| crystal | space group | method | remark | total magnetic moment [μB per formula unit] |
|---|---|---|---|---|
| triclinic diiron nitride | P-1, triclinic | r²SCAN | - | 3.14 |
| orthorhombic Nd2CoC | Immm, orthorhombic | r²SCAN | 4f moments left out | 0.00 |
| orthorhombic Pd14CuIn | Amm2, orthorhombic | r²SCAN | - | 3.41 |
| Ba2(NO3)(OH)3 | P-62m | r²SCAN | - | 0.00 |
| Cs6La2I7Br5 | P1 | r2SCAN+rVV10 | - | 0.00 |
| cubic CaSnF6 | Fm-3m, cubic | r²SCAN | - | 0.00 |
| Zr8Tc | R32 | r²SCAN | - | 0.00 |
| rhombohedral Ba2LaRuO6 | R-3, rhombohedral | HSE06 | not the ground state | 3.0 |
| tetradymite (Bi2Te2S) | - | r²SCAN | - | 0.00 |
| orthorhombic KRh2GeP | Pnma, orthorhombic | r2SCAN+rVV10 | - | 0.00 |
| tetragonal ZrMnPd6 | P4/mmm, tetragonal | HSE06 | other calculations of this phase find no net moment | 4.69 |
| rhombohedral NaIn26As26I | R3m, rhombohedral | HSEsol | - | 0.00 |
| CdMnWBr7 | C2221 | r2SCAN+U+rVV10 | - | 0.00 |
| monoclinic Fe3PdAs8 | P2/m, monoclinic | r²SCAN | - | 0.15 |
| BaGdAuTe3 | Cmcm | PBE | - | 0.00 |
| U3O8 | Cmmm | HSE06 | other calculations of this phase find no net moment | 2.00 |
| brannerite-type MnV2O6 | C2/m | PBEsol+U | - | 5.00 |
| Hf6PtAl2 | P-62m | r²SCAN | - | 0.00 |
| rhombohedral TlLaSe2 | R-3m, rhombohedral | r2SCAN+rVV10 | - | 0.00 |
| rhombohedral Ag3In2(PO4)3 | R-3c, rhombohedral | HSE06 | - | 0.00 |
| trigonal AuSe2 | P-3m1, trigonal | r2SCAN+rVV10 | - | 0.00 |
| hexagonal LiMn6P4 | P-6m2, hexagonal | r²SCAN | - | 0.00 |
| cubic Co2VIn | Fm-3m, cubic | r²SCAN | - | 2.01 |
| monoclinic RbNa2Np3S8 | Cm, monoclinic | r2SCAN+rVV10 | - | 8.00 |
| β-arsenic tritelluride | R-3m, rhombohedral | r2SCAN+D4 | - | 0.00 |
| Co3AgAl4 | P3m1 | LDA | another spin order may be lower | 3.22 |
| tetragonal Ca2LaPbN | P4/mmm, tetragonal | PBE | - | 0.00 |
| tetragonal MnAgAl2 | P4/mmm, tetragonal | r²SCAN | - | 0.00 |
| cubic Sc3SnB | Pm-3m, cubic | r²SCAN | - | 0.00 |
| orthorhombic HfCo5 | Cmmm, orthorhombic | LDA | - | 5.24 |
| cubic Mg32Si15As | Im-3m, cubic | r2SCANh | - | 0.00 |
| cubic Ti3Ru | Fm-3m, cubic | AM05 | - | 0.00 |